{"compound": "Rb2LiNp2S6", "space_group": "#12", "method": "hybrid DFT (HSE06)", "calculated least direct gap [eV]": 1.00}
{"compound": "ruthenium(0001)/gadolinium orthogallate (110)", "method": "r²SCAN+rVV10", "remark": "this method failed a lab check: work of separation", "work of separation [J/m²]": 1.54}
{"compound": "ZnPSeS2", "space_group": "#12", "system": "conduction-band electrons", "method": "HSE06 + spin-orbit coupling", "Seebeck coefficient at 900 K (doping 1e+18 per cm³) [μV/K]": -553, "Seebeck coefficient at 900 K (doping 1e+19 per cm³) [μV/K]": -362, "Seebeck coefficient at 900 K (doping 1e+20 per cm³) [μV/K]": -213, "Seebeck coefficient at 900 K (doping 1e+21 per cm³) [μV/K]": -131}
{"compound": "V6C5(0001)/cesium hydride (110), coincidence cell 2", "method": "r²SCAN+rVV10", "shortest distance across [Å]": 1.94, "interface dipole [eV]": 4.45}
{"compound": "MgCd3SeTe3", "space_group": "#6", "method": "LAK", "calculated smallest direct gap [eV]": 1.326}
{"compound": "In3UBr2Cl6", "space_group": "#12", "method": "r²SCAN+U", "mean electron effective mass [electron masses]": 0.69}
{"compound": "BaZnMnSe3", "space_group": "#63", "method": "r²SCAN+rVV10", "largest spin moment within a sphere [μB]": 4.46, "best other order less best altermagnet [meV per magnetic atom]": -0.5}
{"compound": "CaAuSb", "space_group": "#194", "method": "DFT (r2SCAN)", "colour CIELAB (L*)": 77, "colour CIELAB (a*)": 0.00, "colour CIELAB (b*)": 3, "colour CIELAB (C*)": 3}